{"compound": "cubic Ni3AuIn8", "space_group": "Pm-3m", "method": "vdW-DF-cx", "unit cell volume [Å³]": 246.5, "number of formula units Z": 1}
{"compound": "Nb", "space_group": "Im-3m", "method": "rVV10", "unit cell volume [Å³]": 37.16, "number of atoms in the cell": 2}
{"compound": "GeSe", "space_group": "P63/mmc", "method": "LDA", "unit cell volume (Z = 2) [Å³]": 86.07}
{"compound": "Ge3Sn", "space_group": "P-4m2", "method": "GFN1-xTB (tight binding)", "unit cell volume [Å³]": 104.3, "number of atoms in the cell": 4}
{"compound": "tetragonal LaNiGa3", "space_group": "I4mm", "method": "r2SCAN", "unit cell volume [Å³]": 187.3, "number of formula units Z": 2, "volume per atom [Å³]": 18.73}
{"compound": "hexagonal Fe3Co3SiP2", "space_group": "P-62m", "method": "r2SCAN", "unit cell volume (Z = 1) [Å³]": 99.81}
{"compound": "trigonal NbTi3Sb2P2", "space_group": "P3m1", "method": "PBEsol", "unit cell volume (Z = 1) [Å³]": 141.3, "volume per atom [Å³]": 17.66}
{"compound": "monoclinic Ga3Sc2AlP3N3", "space_group": "Cm", "method": "MACE-MPA-0 (machine-learned potential)", "unit cell volume (Z = 2) [Å³]": 388.1}
{"compound": "Hf2Nb2Zn", "space_group": "I4/mmm", "method": "BEEF-vdW", "unit cell volume [Å³]": 190.6, "number of atoms in the cell": 10}
{"compound": "GaB3Sb3As", "space_group": "Pmm2", "method": "LAK", "unit cell volume (Z = 1) [Å³]": 161.1}
{"compound": "rhombohedral Li4MnCo3O8", "space_group": "R-3m", "method": "PBE", "unit cell volume (hexagonal axes) [Å³]": 399.2, "number of atoms in the cell": 48}
{"compound": "trigonal Ga3AlN3P", "space_group": "P3m1", "method": "r2SCAN", "unit cell volume (8 atoms) [Å³]": 105.9, "volume per atom [Å³]": 13.24}
{"compound": "monoclinic K2La2Si3CO12", "space_group": "Pm", "method": "PBEsol", "unit cell volume (Z = 1) [Å³]": 305.5}
{"compound": "tetragonal Cr3MoO12", "space_group": "I4mm", "method": "PBEsol", "unit cell volume (Z = 2) [Å³]": 452.9, "volume per atom [Å³]": 14.15}
{"compound": "orthorhombic CdHg2Zn3Te6", "space_group": "Pmm2", "method": "PBEsol", "unit cell volume (Z = 1) [Å³]": 372.0, "volume per atom [Å³]": 31.00}
{"compound": "orthorhombic La3Mg4Si4", "space_group": "Immm", "method": "r2SCAN", "unit cell volume (Z = 2) [Å³]": 518.5, "volume per atom [Å³]": 23.57}
{"compound": "trigonal TiSn2As4", "space_group": "P3m1", "method": "r²SCAN+rVV10", "unit cell volume [Å³]": 1671, "number of atoms in the cell": 77}
{"compound": "trigonal Pb3SiSe", "space_group": "P3m1", "method": "r2SCAN", "unit cell volume (Z = 1) [Å³]": 153.8}
{"compound": "RhPt6Au", "space_group": "P4/mmm", "method": "r2SCAN", "unit cell volume (8 atoms) [Å³]": 123.4}
{"compound": "tetragonal MgAg6Al", "space_group": "P4/mmm", "method": "SevenNet-l3i5 (machine-learned potential)", "unit cell volume (8 atoms) [Å³]": 141.7}
{"compound": "RbOs2O6", "space_group": "Fd-3m", "method": "BEEF-vdW", "unit cell volume [Å³]": 1075, "number of formula units Z": 8}
{"compound": "orthorhombic Li2AgF3", "space_group": "Immm", "method": "r²SCAN+SOC", "unit cell volume [Å³]": 129.6, "number of atoms in the cell": 12, "volume per atom [Å³]": 10.80}
{"compound": "tetragonal CeRh2Sn2", "space_group": "P4/nmm", "method": "PBEsol", "unit cell volume [Å³]": 207.7, "number of formula units Z": 2, "volume per atom [Å³]": 20.77}
{"compound": "cubic TiGe", "space_group": "F-43m", "method": "PET-OMat-S (machine-learned potential)", "unit cell volume (Z = 4) [Å³]": 199.9}
{"compound": "tetragonal Zr3Ti2Ag", "space_group": "P4/mmm", "method": "EAM (force field)", "unit cell volume (Z = 1) [Å³]": 122.0}
{"compound": "orthorhombic Pd3Ag4", "space_group": "Immm", "method": "BEEF-vdW", "unit cell volume (Z = 2) [Å³]": 241.2}
{"compound": "trigonal CdZn2S3", "space_group": "P3m1", "method": "PBE", "unit cell volume (Z = 1) [Å³]": 132.0}
{"compound": "monoclinic Ni5O4(SO4)2", "space_group": "C2/m", "method": "r²SCAN+U", "unit cell volume [Å³]": 407.4, "number of formula units Z": 2}
{"compound": "rhombohedral PbLu15Bi15PdO48", "space_group": "R3", "method": "r²SCANh", "unit cell volume (hexagonal axes) [Å³]": 3636, "number of atoms in the cell": 240}
{"compound": "Si3GeSn2", "space_group": "I-4m2", "method": "MACE-MPA-0 (machine-learned potential)", "unit cell volume [Å³]": 305.6, "number of atoms in the cell": 12, "volume per atom [Å³]": 25.47}
{"compound": "rhombohedral La2LiAg3", "space_group": "R-3m", "method": "PET-OMAD-S (machine-learned potential)", "unit cell volume (hexagonal axes, 18 atoms) [Å³]": 396.6, "volume per atom [Å³]": 22.03}
{"compound": "orthorhombic Lu3In5", "space_group": "Cmmm", "method": "MACE-MPA-0 (machine-learned potential)", "unit cell volume (Z = 2) [Å³]": 399.6}